First-principles data

When Ba2HfReO6 in P4/mmm is calculated with SCAN, the volume of the unit cell (Z = 1) is 137.3 Å³.

We ran PET-MAD-S 1.6 (machine-learned potential) on Ca₅TeSe₄ in Immm, no. 71 and found that its volume of the unit cell is 549.4 Å³ and its number of formula units Z is 2.

We ran HSE06 on Cu₂InAuSn₂ in P4̄m2, no. 115 and found that its unit-cell volume (6 atoms) is 122.2 Å³.

When SrCu2CdF8 in I-4 is calculated with r2SCAN, the cell volume is 319.9 Å³, the number of atoms in the cell is 24 and the volume per atom is 13.33 Å³.

When tetragonal rutile SnO₂ is calculated with r2SCAN, the unit cell volume (Z = 2) is 72.87 Å³.

When LuAgTe₂ in I4/mcm, no. 140 is calculated with PBEsol, the unit cell volume (Z = 4) is 376.1 Å³.

We ran r2SCAN+rVV10 on MnPd15Se31I in P1 and found that its unit cell volume is 1054 Å³ and its number of formula units Z is 1.

We ran r2SCAN on Pt₄CuAl₃ in P2/m, no. 10 and found that its volume of the conventional unit cell is 112.9 Å³, its number of formula units Z is 1 and its volume per atom is 14.11 Å³.

When HfTiO4 in I41md is calculated with MACE-MPA-0 (machine-learned potential), the cell volume is 280.3 Å³, the number of atoms in the cell is 24 and the volume per atom is 11.68 Å³.

We ran r2SCAN on LaYPt₂ in Amm2, no. 38 and found that its cell volume (8 atoms) is 189.5 Å³ and its volume per atom is 23.69 Å³.

We ran r2SCAN on RaSr2Ca in P4/mmm and found that its unit cell volume is 228.5 Å³, its number of formula units Z is 1 and its volume per atom is 57.13 Å³.

We ran r2SCAN+rVV10 on Cu₂B₃N₃I₂ in P321, no. 150 and found that its unit-cell volume (10 atoms) is 171.3 Å³.